Computed values

When ZnGaPS (R3m) is calculated with DFT-r2SCAN, the maximum Pockels coefficient r_max is 1.90 pm/V, the largest product of the cubed refractive index and the Pockels coefficient is 37.5 pm/V and the max. EO figure of merit n³r/ε_r (ε_r parallel to the field) is 3.72 pm/V.
We ran DFT-r2SCAN on Bi2CrO6 (Aea2) and found that its maximum Pockels coefficient r_max is 19.1 pm/V, its largest product of the cubed refractive index and the Pockels coefficient is 295 pm/V and its max. EO figure of merit n³r/ε_r (ε_r parallel to the field) is 3.49 pm/V.
We ran DFT-r2SCAN on SrGe3S4 (Pm) and found that its maximum Pockels coefficient r_max is 11.2 pm/V, its largest product of the cubed refractive index and the Pockels coefficient is 274 pm/V and its max. EO figure of merit n³r/ε_r (ε_r parallel to the field) is 10.2 pm/V.
We ran r²SCAN and r²SCAN+rVV10 on LiInSe2 (Pna2_1) and found that its maximum Pockels coefficient r_max is 2.96 pm/V, its largest product of the cubed refractive index and the Pockels coefficient is 37.1 pm/V and its max. EO figure of merit n³r/ε_r (ε_r parallel to the field) is 4.40 pm/V.
We ran DFT-r2SCAN on Na2PdS2 (Cmc21) and found that its maximum Pockels coefficient r_max is 3.44 pm/V, its largest product of the cubed refractive index and the Pockels coefficient is 62.4 pm/V and its max. EO figure of merit n³r/ε_r (ε_r parallel to the field) is 4.42 pm/V.
When Bi3W2SbO12 (P1) is calculated with DFT-r2SCAN, the maximum Pockels coefficient r_max is 20.3 pm/V, the largest product of the cubed refractive index and the Pockels coefficient is 274 pm/V and the max. EO figure of merit n³r/ε_r (ε_r parallel to the field) is 5.34 pm/V.
We ran DFT-r2SCAN on Pb2TiO(SeO3)2ClF (P2_1) and found that its maximum Pockels coefficient r_max is 15.9 pm/V, its largest product of the cubed refractive index and the Pockels coefficient is 161 pm/V and its max. EO figure of merit n³r/ε_r (ε_r parallel to the field) is 3.85 pm/V.
We ran r²SCAN and r²SCAN+rVV10 on Sn2SeS3 (Cm) and found that its maximum Pockels coefficient r_max is 0.84 pm/V, its largest product of the cubed refractive index and the Pockels coefficient is 17.8 pm/V and its max. EO figure of merit n³r/ε_r (ε_r parallel to the field) is 1.47 pm/V.